Calculated properties

When Th3Si2 (No. 127) is calculated with r2SCAN0, the total magnetic moment is 0.00 μB per formula unit. We ran r2SCAN on RhTi3S6 (No. 148) and found that its total magnetic moment is 0.00 μB per formula unit. When MoFe (No. 65) is calculated with PBEsol, the total magnetic moment is 0.00 μB per formula unit. We ran WC on Bi2FeAlO6 (No. 123) (remark: another spin order may be lower) and found that its total magnetic moment is 4.22 μB per formula unit. When CCTO (calcium copper titanate) is calculated with PBEsol (remark: other calculations of this phase find no net moment), the total magnetic moment is 2.94 μB per formula unit. We ran LDA on Fe4Al3Si (No. 123) (remark: other calculations of this phase find no net moment) and found that its total magnetic moment is 1.25 μB per formula unit. We ran r2SCAN+U on LiLa4NiO8 (No. 65) and found that its total magnetic moment is 0.00 μB per formula unit. When NbW2Se2S4 (No. 160) is calculated with r2SCAN+rVV10, the total magnetic moment is 0.00 μB per formula unit. When Sr2CoO4 (No. 139) is calculated with r2SCAN (remark: the magnetic order is undecided), the total magnetic moment is 2.02 μB per formula unit. We ran r2SCAN on Mn6PdAu2 (No. 71) and found that its total magnetic moment is 0.00 μB per formula unit. We ran r2SCAN+rVV10 on GdScCCl2 (No. 156) and found that its total magnetic moment is 7.0 μB per formula unit. When Zn16AsS15 (I-43m) is calculated with r2SCAN, the total magnetic moment is 0.00 μB per formula unit.